DFT results

At the r²SCAN+SOC level, YbMg2Bi2 in P-3m1 (remark: The undoped crystal's own electrons and holes change the coefficient by 10 μV/K or more up to 10²¹ per cm³ at 300 K, up to 10²¹ at 600 K and up to 10²¹ at 900 K, and the second set's often at heavier doping and lower temperature too. Those values, of which some even have their sign reversed, hang on the overlap, and on giving electrons and holes the same relaxation time. r2SCAN can close a real gap; The holes are so heavy that they may hop rather than move in bands, which the calculation assumes) shows an a-axis Seebeck coefficient α_a (undoped, T = 300 K) of -67 uV/K, an a-axis Seebeck coefficient α_a (undoped, T = 600 K) of -87 uV/K, an a-axis Seebeck coefficient α_a (undoped, T = 900 K) of -94 uV/K, an undoped thermopower at 300 K with ∇T along c of -41 uV/K, an undoped thermopower at 600 K with ∇T along c of -79 uV/K and an undoped thermopower at 900 K with ∇T along c of -87 uV/K.
According to r²SCAN+rVV10, C₉H₉Br₂CuN₂ in C2/m has a b-axis hole mass m_h,b of 5.3 m0.
According to r²SCAN, Ni₄B₃ deposited on SiGe (001) has an interfacial energy σ of 0.62 J/m2.
According to r²SCAN, SnAgYb in P-6m2 (remark: metallic, and in good metals electrons carry most of the heat) has a Pugh's ratio B/G of 1.65, a P-wave velocity V_P of 3.47 km s⁻¹, a transverse sound velocity of 2.01 km s⁻¹, a Debye velocity of 2.23 km s⁻¹, a Debye temperature of 231 K and a κ_L,min of 0.50 W/m·K.
According to GGA-PBEsol, an IrZr₂(101) slab in I4/mcm (film 6.4 angstroms in thickness) has an E_vac − E_F of 3.91 eV.
According to r²SCAN+U, FeAlB₂O₆ in R-3 has an E_f of -2.62 eV/atom.
According to r²SCAN+SOC, Rb3Sr3IO8 in R-3m has a SOC-induced valence-band spin splitting of 0.00 meV, a valence-band linear Rashba/Dresselhaus spin-splitting coefficient of 0.00 eV Å, a conduction-band spin splitting of 0.00 meV and a k-linear conduction-band spin-splitting coefficient of 0.00 eV Å.
According to r²SCAN, a native carbon interstitial neighboring chlorine substituting for carbon in 4H-SiC (remark: Cl_C–C_i(0) has rearranged away from the named sites) has an E_b (positive means attraction) for Cl(C) (q = 0) + Cᵢ (q = 0) -> (Cl(C)-Cᵢ) (q = 0) of 3.66 eV.
According to r²SCAN, AmNa₆O₆ in R-3 has an O NQCC (absolute value) of 3.42 MHz and a highest-frequency O NQR line of 0.974 MHz.
At the r²SCAN+U shifted to the HSE06 gap level, FrNiCoF6 in Imma shows a calculated absorption edge offset above E_g of 0.21 eV, an absorption threshold for vertical transitions at α = 10 μm⁻¹ of 3.48 eV, an α_dir(589 nm) of 0.00 per μm and an ideal solar cell efficiency for a 0.5 μm thick absorber with direct absorption only of 11.1 %.
According to r²SCAN, CuLaBN in P4/nmm has a bare intraband plasma frequency ħω_p of 5.09 eV, a lowest of the three principal unscreened plasma energies of 4.03 eV, a lowest plasmon excitation energy of 2.36 eV, a width of the transparency window above the plasmon of 0.00 eV, a plasmonic quality factor −ε_1/ε_2 at 633 nm of 0.81 and a solar absorptance of an opaque sample of 42 %.
At the r²SCAN level, Sn2OBrF in Cmme shows a hull distance of 34 meV atom⁻¹, an E_coh of 3.82 eV/atom, a mass per unit volume of 5.71 g/cc and a formation energy per atom including spin-orbit coupling of -1.495 eV/atom.
According to HSE, CuRh₃ in P4/mmm (remark: doubtful) has a ⟨v_F⟩ of 5.991 10⁵ m/s.
At the r²SCAN+rVV10 with HSE06 band edges level, the Fm-3m Pt (100)/P4₂/m PdS (001) interface (remark: this method failed a lab check: a barrier's change between two metals on one substrate) shows an electron injection barrier of -0.08 eV and a hole injection barrier of 0.96 eV.
According to HSE06+D3(BJ), beta-SeO₂ ((001)-plane biaxial strain: +0.8%) has a frequency of the lowest Γ-point optical mode (negative values denote imaginary frequencies) of 39.87 cm⁻¹.
According to r²SCAN, In₃SeS₃ in I-43m has a bare intraband plasma frequency ħω_p of 3.03 eV, a lowest plasmon excitation energy of 1.25 eV, a width of the transparency window above the plasmon of 1.07 eV, a solar absorptance of an opaque sample of 67 %, a light transmittance τ_v of a 10 nm layer of 78 % and an average interband contribution to Im(ε) in the 800–2500 nm range of 3.3.